DFT results

Fe3B4 (Immm) by DFT (r2SCAN) => cell volume 108.4 Å³, number of formula units Z 2, volume per atom 7.740 Å³
Mn<sub>3</sub>PtAs (P-4m2) by DFT (LDA) => cell volume (5 atoms) 81.03 Å³, volume per atom 16.21 Å³
BaMn2N2 (P-3m1) by r²SCAN+rVV10 => cell volume (5 atoms) 72.45 Å³, volume per atom 14.49 Å³
SrSeO<sub>3</sub> (P2<sub>1</sub>/m) by DFT-PBEsol => cell volume (10 atoms) 150.4 Å³
B1 NaBr by DFT (r2SCAN) => cell volume (8 atoms) 208.7 Å³
TiZr<sub>2</sub>Ru<sub>4</sub>Ge<sub>2</sub>Si<sub>2</sub> (Immm) by r²SCAN+D3(BJ) => cell volume (22 atoms) 341.6 Å³
MnP-type PtGe by r²SCAN+rVV10 => cell volume (8 atoms) 130.0 Å³
BaZn<sub>2</sub>P<sub>2</sub> (P-3m1) by DFT (r2SCAN) => cell volume (Z = 1) 110.5 Å³, volume per atom 22.09 Å³
Cd2Nb2O7 (C2/m) by SevenNet-l3i5 (machine-learned potential) => cell volume 354.8 Å³, number of formula units Z 2
SnGeO4 (I-4m2) by DFT-PBEsol => cell volume 146.1 Å³, number of formula units Z 2
Sr2TaNiS5 (P21) by DFT (r2SCAN) => cell volume 773.3 Å³, number of formula units Z 4
BeZnO<sub>2</sub> (Pmn2<sub>1</sub>) by DFT-PBE => cell volume 74.96 Å³, number of atoms in the cell 8
MgPd12Al3 (P4/mmm) by DFT (r2SCAN) => cell volume 234.9 Å³, number of atoms in the cell 16
HfVF<sub>6</sub> (Fm-3m) by SCAN+rVV10 => cell volume (32 atoms) 523.5 Å³
Ca2(CN2)Cl2 (C2/m) by r²SCANh => cell volume 255.4 Å³, number of formula units Z 2
CaPbTi<sub>2</sub>O<sub>6</sub> (P4mm) by r²SCAN+rVV10 => cell volume 120.1 Å³, number of formula units Z 1, volume per atom 12.01 Å³